Crystal, Space group, Method, Result
Ba₃Bi₂MnO₉, P-3m1, r²SCAN+U, distance to the convex hull 41 meV/atom; electronic density of states at the Fermi level N(EF) 0.07 per eV per atom; γ_band 2.6 mJ/(mol K²); theoretical density 7.67 g cm⁻³; formation energy with SOC -2.131 eV/atom
CaEu₂YbAs₂O, Immm, r2SCAN, distance to the convex hull 4 meV/atom; energy of cohesion 4.39 eV/atom; electronic density of states at the Fermi level N(EF) 0.25 per eV per atom; γ_band 4.06 mJ/(mol K²); theoretical density 6.87 g cm⁻³; formation energy with SOC -1.952 eV/atom
MgIn, R-3m, r2SCAN, distance to the convex hull 20 meV/atom; energy of cohesion 2.17 eV/atom; electronic density of states at the Fermi level N(EF) 0.35 per eV per atom; γ_band 1.66 mJ/(mol K²); theoretical density 4.96 g cm⁻³
LaY₂Al₃, P4/mmm, r2SCAN, distance to the convex hull 53 meV/atom; energy of cohesion 4.25 eV/atom; electronic density of states at the Fermi level N(EF) 0.39 per eV per atom; γ_band 5.52 mJ/(mol K²); theoretical density 4.44 g cm⁻³